Computed values

- half-Heusler NbRhSn: SevenNet-l3i5+D3(BJ) (machine-learned potential) unit cell volume (Z = 4) 233.9 Å³
- In2Ga2AsSb3 (P3m1): HSE12s unit cell volume 243.8 Å³, number of atoms in the cell 8, volume per atom 30.47 Å³
- BaCaTi2O6 (Fm-3m): PBE volume of the conventional unit cell (40 atoms) 497.1 Å³
- Mg6SeS2Te3 (P31m): HSE06 unit cell volume (Z = 1) 340.6 Å³
- In4Te2S (R-3m): r2SCAN+rVV10 volume of the unit cell (hexagonal axes, 21 atoms) 579.8 Å³
- CoNiSi4 (P4/nmm): MACE-MPA-0 (machine-learned potential) unit-cell volume (12 atoms) 158.2 Å³
- HfMnAuRh (F-43m): OFR2 unit cell volume (Z = 4) 263.0 Å³
- TiCoAl (I4mm): EAM (force field) (remark: doubtful: it relaxed to a cell whose proportions differ from the given one's by over 8%) volume of the conventional unit cell 90.17 Å³, number of formula units Z 2
- AlB2-type NbB2 (P6/mmm): PBE volume of the conventional unit cell 27.80 Å³, number of formula units Z 1, volume per atom 9.265 Å³
- LuV2 (P6/mmm): PBEsol cell volume 51.46 Å³, number of atoms in the cell 3
- Sc2GeHfO7 (Cm): MACE-MPA-0 (machine-learned potential) unit cell volume (Z = 2) 305.7 Å³
- RhH2 (Fm-3m): r2SCAN volume of the unit cell 81.00 Å³, number of formula units Z 4, volume per atom 6.750 Å³